Task: estimate the SevenNet-0 (machine-learned potential) result for Ti3W2 (R-3m).
Answer: cell volume (hexagonal axes) 242.5 Å³ and number of formula units Z 3

Q: What does PET-OMat-S (machine-learned potential) give for AlIn2N3 (P-3m1, No. 164)?
A: The cell volume (Z = 1) is 68.95 Å³ and the volume per atom is 11.49 Å³.

Task: estimate the HSE06 hybrid DFT result for CoCuPt (P4/nmm, No. 129).
Answer: cell volume (6 atoms) 78.91 Å³ and volume per atom 13.15 Å³

Q: What does r²SCAN+rVV10 give for ClCs2O2 (C2/m, No. 12)?
A: The cell volume is 260.7 Å³ and the number of formula units Z is 2.

Task: estimate the DFT (PBEsol) result for Cd4Se5Sn (I-4, No. 82).
Answer: cell volume (Z = 2) 595.3 Å³

Task: estimate the r2SCAN meta-GGA result for AlB4Zn (P6/mmm, No. 191).
Answer: cell volume 52.42 Å³, number of atoms in the cell 6 and volume per atom 8.737 Å³

Q: What does rev-vdW-DF2 give for S4Se2TaW2 (Cm, No. 8)?
A: The cell volume (18 atoms) is 345.5 Å³.

Task: estimate the r²SCAN+rVV10 result for O3PtTe (P21/m, No. 11).
Answer: cell volume (Z = 2) 155.7 Å³

Task: estimate the DFT (PBE) result for In4AlSb5 (Imm2).
Answer: cell volume 702.4 Å³ and number of formula units Z 2

Q: What does r²SCAN+rVV10 give for Cu3Ge2Sb5 (P3)?
A: The cell volume (Z = 2) is 477.2 Å³.

Task: estimate the PET-OMAD-S (machine-learned potential) result for BiCs4N4Sb3 (Cm, No. 8).
Answer: cell volume (24 atoms) 904.7 Å³

Q: What does r²SCAN-L give for Al4CuIr2Ni (C222, No. 21)?
A: The cell volume (Z = 2) is 211.5 Å³ and the volume per atom is 13.22 Å³.

Task: estimate the HSE06+D3(BJ) result for Hg4Te3Se (Pm).
Answer: cell volume (8 atoms) 239.0 Å³ and volume per atom 29.88 Å³

Task: estimate the r²SCAN+rVV10 result for CrI3 (P63/mcm).
Answer: cell volume (8 atoms) 282.1 Å³

Q: What does r2SCAN meta-GGA give for Pb4CdTe5 (Immm)?
A: The cell volume (20 atoms) is 671.1 Å³.

Q: What does r2SCAN meta-GGA give for Al2Hf5N3 (R-3m, No. 166)?
A: The cell volume (hexagonal axes) is 444.0 Å³ and the number of atoms in the cell is 30.